Calculated properties

IrTa8Si16N32 (Amm2); r2SCAN meta-GGA; magnetic moment: 0.00 μB per atom
Cu₄As₆N₁₂O (I4̄3m, #217), pressurized to 9 GPa; DFT (PBEsol); magnetic moment: 0.04 μB per atom
Cu₂Ti₃O₇ (P2₁/c, #14); r2SCAN meta-GGA; magnetic moment: 0.00 μB per atom
Cu₂Mn₄Ta₄O₁₅ (R3̄c, #167); r²SCAN+U; magnetic moment: 0.00 μB per atom
Os₃PtAl₄ (P4/mmm, #123); r2SCAN meta-GGA; magnetic moment: 0.00 μB per atom
CsRuH₂Cl₈ (C2/m, #12); r²SCAN+rVV10; magnetic moment: 0.00 μB per atom
TlNbO₄ (P2/c, #13); r2SCAN meta-GGA; magnetic moment: 0.00 μB per atom
CoFeRhS4 (P4122); r2SCAN meta-GGA; magnetic moment: 0.29 μB per atom